First-principles data

compound & symmetry & theory & states at the Fermi level [per eV per atom] \\
\hline
V2Fe4Al3 & P-3m1 & r2SCAN meta-GGA & 0.46 \\
Ca2YScTe4 & P2/m & r2SCAN+rVV10 & 0.49 \\
SrAlGeF & P4/nmm & r2SCAN meta-GGA & 0.061 \\
Ni2PtSi & P4/mmm & r2SCAN meta-GGA & 0.37 \\
MnPt3 & I4/mmm & r2SCAN meta-GGA & 1.07 \\
Hf2Pd3Au & P4mm & r2SCAN meta-GGA & 0.29 \\
Ca3Co4Ga2 & C2/m & r2SCAN meta-GGA & 0.36 \\
Er3FeSi3 & C2/m & r2SCAN meta-GGA & 0.47 \\
BaTb2Mn2O7 & C2/m & r2SCAN+U & 0.087 \\
Sc4Zn2In5 & P2/m & r2SCAN meta-GGA & 0.62 \\
MgCuZn & P-4m2 & r2SCAN meta-GGA & 0.24 \\
Ba2Ag3InSn4 & P-4m2 & r2SCAN meta-GGA & 0.43 \\